Calculated properties

Crystal	Symmetry	Case	Theory	Result
tetragonal ordered RuRh2In2.5Ga0.5	I4mm	+3% uniaxial strain along [110], other dimensions held	HSE	theoretical Eg 0.0 eV
monoclinic Ca2SiF8	C2/m	(0 1 0) surface, terminated by 2 F over Ca2SiF4	r²SCAN	displacement of surface fluorine atoms away from the middle of the slab -0.10 angstrom
monoclinic AlCs3O3	P21/c	-	r²SCAN	total (electronic + ionic) dielectric constant 11
rhombohedral ordered Rb0.5Li0.5BeCl3	R-3	-	r²SCAN+rVV10	ΔE_hull 75 meV/atom; cohesive energy per atom 3.68 eV atom⁻¹; mass density 2.10 g/cm3